Within PBE, tetragonal PbTi2HfO6 [P4/mmm, no. 123] is found to have a volume of the unit cell of 117.9 Å³ and a number of atoms in the cell of 10.

Within CHGNet 0.3.0 (machine-learned potential), monoclinic TiWO4 [C2/m, no. 12] is found to have a cell volume V of 324.0 Å³ and a number of formula units Z of 4.

orthorhombic AlGaAsN [I2_12_12_1, no. 24] was studied in PBEsol, where its volume of the unit cell (16 atoms) equals 252.8 Å³.

Within HSE12, orthorhombic TiPd3Au2 [Cmmm, no. 65] is found to have a cell volume V (12 atoms) of 187.6 Å³.

Within LDA, rhombohedral AlAu [R-3m, no. 166] is found to have a conventional cell volume (hexagonal axes) of 96.59 Å³ and a number of formula units Z of 3.

Within r2SCAN, orthorhombic Y2TiN2 [Cmm2, no. 35] is found to have a unit cell volume of 2493 Å³ and a number of formula units Z of 32.

Within PET-OMat-S (machine-learned potential), tetragonal tin monophosphide is found to have a unit cell volume (Z = 2) of 91.58 Å³ and a volume per atom of 22.89 Å³.

Within GFN1-xTB (tight binding), Al4Ga2PNAs4 [C222] is found to have a cell volume V of 485.2 Å³ and a number of formula units Z of 2.